Simulation summary

Crystal & Space group & Case & Theory & Result \\
\hline
Mg(OH)F & Pnma & at 300 K & r²SCAN & median phonon group velocity (heat-carrying modes, κ$_{max}$ direction) 3.1 km s⁻¹; median phonon scattering time for heat-carrying modes in the direction of best heat conduction 3.4 ps \\
RbSc5Te8 & C2/m & at 300 K & r²SCAN+rVV10 & median phonon group velocity (heat-carrying modes, κ$_{max}$ direction) 1.2 km s⁻¹; median phonon scattering time for heat-carrying modes in the direction of best heat conduction 5.3 ps \\
Rb$_2$PoSe$_4$ & C2/m, #12 & temperature: 300 K & r²SCAN+rVV10 & median speed of heat-carrying phonons along the lowest-κ direction 0.76 km s⁻¹; median relaxation time of heat-carrying phonons along the lowest-κ direction 6.9 ps \\
I-copper tungsten sulfide & - & temperature: 600 K & r²SCAN+rVV10 & median phonon group velocity (heat-carrying modes, κ$_{max}$ direction) 2.0 km s⁻¹; median phonon scattering time for heat-carrying modes in the direction of best heat conduction 8.2 ps \\
AgIn$_3$P$_2$Te$_2$ & P-4m2, #115 & temperature: 300 K & r²SCAN+rVV10 & median phonon group velocity (heat-carrying modes, κ$_{max}$ direction) 1.1 km s⁻¹; median phonon scattering time for heat-carrying modes in the direction of best heat conduction 11 ps \\
SrRuSbO$_6$ & P312, #149 & temperature: 600 K & r²SCAN & median speed of heat-carrying phonons along the lowest-κ direction 1.7 km s⁻¹; median relaxation time of heat-carrying phonons along the lowest-κ direction 6.4 ps \\
CsBiZnTe$_3$ & Cmcm, #63 & temperature: 300 K & r²SCAN+rVV10 & median phonon group velocity (heat-carrying modes, κ$_{max}$ direction) 1.1 km s⁻¹; median phonon scattering time for heat-carrying modes in the direction of best heat conduction 9.0 ps \\
Mg2Pt3O8 & C2/m & at 300 K & r²SCAN & median phonon group velocity (heat-carrying modes, κ$_{max}$ direction) 2.6 km s⁻¹; median phonon scattering time for heat-carrying modes in the direction of best heat conduction 39 ps \\
ordered K$_{0.5}$Li$_{0.5}$MnSi$_2$O$_6$ & C2/m, #12 & temperature: 300 K & r²SCAN+U & median speed of heat-carrying phonons along the lowest-κ direction 2.4 km s⁻¹; median relaxation time of heat-carrying phonons along the lowest-κ direction 11 ps \\
La$_2$NSeF & C2/m, #12 & temperature: 300 K & r²SCAN & median speed of heat-carrying phonons along the lowest-κ direction 1.3 km s⁻¹; median relaxation time of heat-carrying phonons along the lowest-κ direction 15 ps \\
β′-molybdic anhydride & P2$_1$/c, #14 & temperature: 300 K & r²SCAN & median speed of heat-carrying phonons along the lowest-κ direction 2.0 km s⁻¹; median relaxation time of heat-carrying phonons along the lowest-κ direction 3.4 ps \\
GdBi$_2$O$_4$Cl & P4/mmm, #123 & temperature: 600 K & r²SCAN & median phonon group velocity (heat-carrying modes, κ$_{max}$ direction) 2.0 km s⁻¹; median phonon scattering time for heat-carrying modes in the direction of best heat conduction 4.8 ps \\
SrBiSbO6 & P-31c & at 300 K & r²SCAN & median speed of heat-carrying phonons along the lowest-κ direction 1.5 km s⁻¹; median relaxation time of heat-carrying phonons along the lowest-κ direction 18 ps \\
SiAsS & P-1, #2 & temperature: 600 K & r²SCAN+rVV10 & median speed of heat-carrying phonons along the lowest-κ direction 1.2 km s⁻¹; median relaxation time of heat-carrying phonons along the lowest-κ direction 9.5 ps \\
indium(II) telluride & R-3m, #166 & temperature: 300 K & r²SCAN+rVV10 & median phonon group velocity (heat-carrying modes, κ$_{max}$ direction) 1.2 km s⁻¹; median phonon scattering time for heat-carrying modes in the direction of best heat conduction 59 ps \\
NiInGaF$_6$ & P312, #149 & temperature: 300 K & r²SCAN+U & median speed of heat-carrying phonons along the lowest-κ direction 1.0 km s⁻¹; median relaxation time of heat-carrying phonons along the lowest-κ direction 2.4 ps \\
MnPtSe$_4$ & C2/m, #12 & temperature: 600 K & r²SCAN+rVV10 & median phonon group velocity (heat-carrying modes, κ$_{max}$ direction) 1.9 km s⁻¹; median phonon scattering time for heat-carrying modes in the direction of best heat conduction 9.8 ps \\
potassium beryllium phosphate & Pna2$_1$, #33 & temperature: 300 K & r²SCAN & median phonon group velocity (heat-carrying modes, κ$_{max}$ direction) 1.8 km s⁻¹ \\
CuAs2O6 & C2/m & at 300 K & r²SCAN & median speed of heat-carrying phonons along the lowest-κ direction 2.1 km s⁻¹; median relaxation time of heat-carrying phonons along the lowest-κ direction 12 ps \\
ditin trisulfide & P2$_1$/m, #11 & temperature: 300 K & r²SCAN+rVV10 & median phonon group velocity (heat-carrying modes, κ$_{max}$ direction) 1.7 km s⁻¹; median phonon scattering time for heat-carrying modes in the direction of best heat conduction 7.6 ps \\
Sc4SeS5 & C2/m & at 300 K & r²SCAN & median speed of heat-carrying phonons along the lowest-κ direction 1.7 km s⁻¹; median relaxation time of heat-carrying phonons along the lowest-κ direction 18 ps \\
KCr$_3$Se$_3$ & P6$_3$/m, #176 & temperature: 600 K & r²SCAN & median phonon group velocity (heat-carrying modes, κ$_{max}$ direction) 1.7 km s⁻¹; median phonon scattering time for heat-carrying modes in the direction of best heat conduction 2.4 ps \\
LaCrS$_3$ & Pnma, #62 & temperature: 300 K & r²SCAN & median phonon group velocity (heat-carrying modes, κ$_{max}$ direction) 2.0 km s⁻¹; median phonon scattering time for heat-carrying modes in the direction of best heat conduction 7.4 ps \\
BaCr$_2$S$_4$ & Pmmn, #59 & temperature: 600 K & r²SCAN & median speed of heat-carrying phonons along the lowest-κ direction 2.1 km s⁻¹; median relaxation time of heat-carrying phonons along the lowest-κ direction 9.4 ps \\
rutile-type iridium(IV) oxide & - & temperature: 600 K & r²SCAN & median speed of heat-carrying phonons along the lowest-κ direction 2.6 km s⁻¹; median relaxation time of heat-carrying phonons along the lowest-κ direction 21 ps \\
Fe$_2$TaTe$_3$ & P2$_1$/m, #11 & temperature: 300 K & r²SCAN+rVV10 & median phonon group velocity (heat-carrying modes, κ$_{max}$ direction) 1.3 km s⁻¹; median phonon scattering time for heat-carrying modes in the direction of best heat conduction 15 ps \\
zinc indate & Pnma, #62 & temperature: 300 K & r²SCAN & median phonon group velocity (heat-carrying modes, κ$_{max}$ direction) 2.0 km s⁻¹; median phonon scattering time for heat-carrying modes in the direction of best heat conduction 8.6 ps \\
ScIn$_3$S$_6$ & P2$_1$/m, #11 & temperature: 300 K & r²SCAN & median speed of heat-carrying phonons along the lowest-κ direction 1.6 km s⁻¹; median relaxation time of heat-carrying phonons along the lowest-κ direction 9.0 ps \\
BaGa$_2$Se$_4$ & I422, #97 & temperature: 300 K & r²SCAN+rVV10 & median speed of heat-carrying phonons along the lowest-κ direction 1.2 km s⁻¹; median relaxation time of heat-carrying phonons along the lowest-κ direction 15 ps \\
iron(III) selenite & P6$_3$/m, #176 & temperature: 300 K & r²SCAN+U & median phonon group velocity (heat-carrying modes, κ$_{max}$ direction) 2.3 km s⁻¹; median phonon scattering time for heat-carrying modes in the direction of best heat conduction 11 ps \\
LaGaOSe2 & Pca21 & at 300 K & r²SCAN & median speed of heat-carrying phonons along the lowest-κ direction 1.5 km s⁻¹; median relaxation time of heat-carrying phonons along the lowest-κ direction 27 ps \\
W3MoS8 & P-6m2 & at 600 K & r²SCAN+rVV10 & median speed of heat-carrying phonons along the lowest-κ direction 1.5 km s⁻¹; median relaxation time of heat-carrying phonons along the lowest-κ direction 120 ps \\